[r2SCAN+rVV10] Cd(NO3)Br in Cc: total spin moment per formula unit = 0.00 μB
[r2SCAN+rVV10] Li5B4C6 in C2/m: total spin moment per formula unit = 0.00 μB
[DFT-PBE] AgCuMn2As2 in Pm: total spin moment per formula unit = 0.00 μB
[AM05] TaFeNi2 in P4/mmm: total spin moment per formula unit = 0.79 μB
[DFT-PBEsol] Li2Th(CN2)3 in R32: total spin moment per formula unit = 0.00 μB
[DFT-HSE06] ZnBe2Te3 in Cc: total spin moment per formula unit = 0.00 μB
[r2SCAN+rVV10] La3HfBi5 in P63/mcm: total spin moment per formula unit = 0.00 μB
[DFT-r2SCAN] Sc2TiRh5B2 in P4/mbm: total spin moment per formula unit = 0.00 μB
[r2SCAN+rVV10] K2Li2Ba4Ag4Po3Te9 in Pmm2: total spin moment per formula unit = 0.00 μB
[DFT-r2SCAN] Ge2Te3 in P-31m: total spin moment per formula unit = 0.00 μB
[DFT-r2SCAN] Sc2Ir5SiB2 in P4/mbm: total spin moment per formula unit = 0.00 μB
[DFT-r2SCAN] Gd2MgThO6 in Cmc21: total spin moment per formula unit = 0.00 μB
[r2SCAN+rVV10] Hg2CdZnS4 in I-42m: total spin moment per formula unit = 0.00 μB
[DFT-r2SCAN] PdCuC in P-1: total spin moment per formula unit = 0.00 μB
[DFT-r2SCAN] Y2C2S in C2/m: total spin moment per formula unit = 0.00 μB
[DFT-r2SCAN] Sc2Pt2SnSb in P-4m2: total spin moment per formula unit = 0.00 μB
[r2SCAN+D4] Y2O2(CN2) in P-3m1: total spin moment per formula unit = 0.00 μB
[r2SCAN+rVV10] MgSnF4 in C2: total spin moment per formula unit = 0.00 μB
[DFT-HSE06] Na8Tl7Ni8GeF48 in C2 (remark: the magnetic order is undecided): total spin moment per formula unit = 5.00 μB
[r2SCAN+D4] HgSb2 in I4122: total spin moment per formula unit = 0.00 μB
[r2SCAN+rVV10] Mg3HgTe4 in I-42m: total spin moment per formula unit = 0.00 μB
[DFT-r2SCAN] KTiCd5 in P4/nmm (remark: the magnetic order is undecided): total spin moment per formula unit = 0.00 μB
[DFT-r2SCAN] MgFe22B6 in Fm-3m: total spin moment per formula unit = 55.09 μB
[LDA+U] BaEuH2Cl2 in Imma (remark: another spin order may be lower): total spin moment per formula unit = 7.00 μB